CuGeAsTe (Pca21, no. 29) by r²SCAN+rVV10 => conventional cell volume (Z = 4) 384.3 Å³
NaZnCdInS4 (P1, no. 1) by MACE-MPA-0 (machine-learned potential) => conventional cell volume (Z = 1) 200.6 Å³, volume per atom 25.08 Å³
hcp elemental magnesium by AM05 => conventional cell volume 45.10 Å³, number of atoms in the cell 2
CuS (cupric sulfide) (P42/mmc, no. 131) by MACE-MPA-0 (machine-learned potential) => conventional cell volume 72.10 Å³, number of formula units Z 2
Pt4AsP6N (P1, no. 1) by PBEsol => conventional cell volume (12 atoms) 180.8 Å³
Zr3TiRh4 (P4/mmm, no. 123) by r2SCAN => conventional cell volume (8 atoms) 134.7 Å³
Hf2Zr2N3 (R3m, no. 160) by PET-OMAD-S (machine-learned potential) => conventional cell volume (hexagonal axes) 277.8 Å³, number of atoms in the cell 21
In2I2Br (P1, no. 1) by r²SCAN+rVV10 => conventional cell volume (10 atoms) 401.4 Å³
NiCu2Al3 (P4/mmm, no. 123) by r2SCAN => conventional cell volume 74.82 Å³, number of atoms in the cell 6
ScNbCo2Sb2 (Pmn21, no. 31) by r2SCAN => conventional cell volume 213.8 Å³, number of atoms in the cell 12
InGaAlN3 (P21) by PET-OMat-S (machine-learned potential) => conventional cell volume (12 atoms) 151.0 Å³, volume per atom 12.59 Å³
cubic potassium manganese trichloride by r²SCAN+rVV10 => conventional cell volume (5 atoms) 122.3 Å³, volume per atom 24.47 Å³